Simulation summary

When ordered Sr0.75Ca0.25S in Pm-3m is calculated with PBE, the unit cell volume (8 atoms) is 214.6 Å³.

We ran r2SCAN+rVV10 on La5Ni2PtGa2Si3BrF in R3m and found that its unit cell volume (hexagonal axes, Z = 3) is 1005 Å³.

When Zn3Se2Te in Imm2 is calculated with Stillinger-Weber (force field), the unit cell volume is 296.9 Å³, the number of formula units Z is 2 and the volume per atom is 24.74 Å³.

When CdY2Cu2 in P4/mbm is calculated with r2SCAN+D3(BJ), the volume of the conventional unit cell is 205.5 Å³ and the number of atoms in the cell is 10.

We ran PET-OMat-S (machine-learned potential) on CuGaSTe in Aem2 and found that its unit cell volume (Z = 8) is 752.6 Å³ and its volume per atom is 23.52 Å³.

We ran r²SCAN on VMo9 in P4/m and found that its unit cell volume is 153.9 Å³ and its number of atoms in the cell is 10.

We ran r2SCAN+rVV10 on C13H9BrN4 in Cc and found that its conventional cell volume (108 atoms) is 1155 Å³.

We ran GFN1-xTB (tight binding) on InN (indium nitride) in P-6m2 and found that its unit-cell volume is 30.56 Å³ and its number of atoms in the cell is 2.

We ran HSE06 on Ba2Pb2P2O in I4/mmm and found that its unit cell volume is 392.0 Å³, its number of atoms in the cell is 14 and its volume per atom is 28.00 Å³.

We ran r²SCAN on Ca3CdO4 in Cmmm and found that its conventional cell volume (16 atoms) is 216.7 Å³.

We ran r²SCAN on Hf2Mn4Al3C3 in Cmcm and found that its volume of the unit cell is 599.5 Å³ and its number of formula units Z is 4.

We ran r²SCAN on anti-rutile dititanium nitride and found that its cell volume (6 atoms) is 73.98 Å³.